Simulation summary

- LaPdPO [P4/nmm]: r2SCAN energy above hull 15 meV/atom, cohesive energy 5.66 eV/atom, states at Fermi level 0.34 per eV per atom, unenhanced Sommerfeld coefficient 3.20 mJ/(mol K²), density 6.76 g/cm³
- ZrPt₉Zn₂ [P4/mmm, no. 123]: r2SCAN energy above hull 6 meV/atom, cohesive energy 5.62 eV/atom, states at Fermi level 0.70 per eV per atom, unenhanced Sommerfeld coefficient 19.8 mJ/(mol K²), density 17.93 g/cm³, formation energy with spin-orbit coupling -0.607 eV/atom
- Ca₂Ge₂Si [C2/m, no. 12]: r2SCAN energy above hull 70 meV/atom, cohesive energy 3.85 eV/atom, states at Fermi level 0.22 per eV per atom, unenhanced Sommerfeld coefficient 2.55 mJ/(mol K²), density 3.67 g/cm³
- Mn2Ni5Ga [I4/mmm]: r2SCAN energy above hull 35 meV/atom, cohesive energy 4.33 eV/atom, states at Fermi level 0.55 per eV per atom, unenhanced Sommerfeld coefficient 10.40 mJ/(mol K²), density 8.57 g/cm³
- Sc5Zr3 [Pmn21]: r2SCAN energy above hull 18 meV/atom, cohesive energy 4.64 eV/atom, states at Fermi level 1.23 per eV per atom, unenhanced Sommerfeld coefficient 23.20 mJ/(mol K²), density 4.28 g/cm³
- YAu₃Ga₂ [C2/m, no. 12]: r2SCAN energy above hull 7 meV/atom, cohesive energy 3.92 eV/atom, states at Fermi level 0.29 per eV per atom, unenhanced Sommerfeld coefficient 4.14 mJ/(mol K²), density 11.99 g/cm³, formation energy with spin-orbit coupling -0.596 eV/atom
- Fe₃Al₂Si [P3̄m1, no. 164]: r2SCAN energy above hull 66 meV/atom, cohesive energy 4.51 eV/atom, states at Fermi level 0.46 per eV per atom, unenhanced Sommerfeld coefficient 6.54 mJ/(mol K²), density 6.17 g/cm³
- HfZr₂Fe₉ [R3̄m, no. 166]: r2SCAN energy above hull 39 meV/atom, cohesive energy 5.11 eV/atom, states at Fermi level 0.40 per eV per atom, unenhanced Sommerfeld coefficient 11.4 mJ/(mol K²), density 8.44 g/cm³, formation energy with spin-orbit coupling -0.132 eV/atom
- InSbS₂ [R3̄m, no. 166]: r2SCAN+rVV10 energy above hull 107 meV/atom, cohesive energy 3.35 eV/atom, states at Fermi level 0.15 per eV per atom, unenhanced Sommerfeld coefficient 1.40 mJ/(mol K²), density 5.08 g/cm³, formation energy with spin-orbit coupling -0.444 eV/atom
- Zn₄InSe₅ [R3m, no. 160]: r2SCAN+rVV10 energy above hull 109 meV/atom, cohesive energy 2.97 eV/atom, states at Fermi level 0.10 per eV per atom, unenhanced Sommerfeld coefficient 2.3 mJ/(mol K²), density 5.28 g/cm³
- La₂Ni₃InSi₄ [P4̄m2, no. 115]: r2SCAN energy above hull 57 meV/atom, cohesive energy 4.98 eV/atom, states at Fermi level 0.36 per eV per atom, unenhanced Sommerfeld coefficient 8.6 mJ/(mol K²), density 6.51 g/cm³
- SrPdIn₅ [P4/mmm, no. 123]: r2SCAN energy above hull 43 meV/atom, cohesive energy 3.01 eV/atom, states at Fermi level 0.37 per eV per atom, unenhanced Sommerfeld coefficient 6.16 mJ/(mol K²), density 7.29 g/cm³
- NiRu₂ [C2/c, no. 15]: r2SCAN energy above hull 68 meV/atom, cohesive energy 5.68 eV/atom, states at Fermi level 1.01 per eV per atom, unenhanced Sommerfeld coefficient 7.11 mJ/(mol K²), density 11.51 g/cm³
- KPdIrO₆ [P312, no. 149]: r2SCAN energy above hull 95 meV/atom, cohesive energy 4.00 eV/atom, states at Fermi level 0.37 per eV per atom, unenhanced Sommerfeld coefficient 7.83 mJ/(mol K²), density 5.21 g/cm³, formation energy with spin-orbit coupling -0.776 eV/atom
- Ba₂Ge₃ [Cmcm, no. 63]: r2SCAN energy above hull 64 meV/atom, cohesive energy 3.75 eV/atom, states at Fermi level 0.56 per eV per atom, unenhanced Sommerfeld coefficient 6.65 mJ/(mol K²), density 5.44 g/cm³
- TiNb2Ge6 [C222]: r2SCAN energy above hull 10 meV/atom, cohesive energy 4.90 eV/atom, states at Fermi level 0.23 per eV per atom, unenhanced Sommerfeld coefficient 4.95 mJ/(mol K²), density 7.71 g/cm³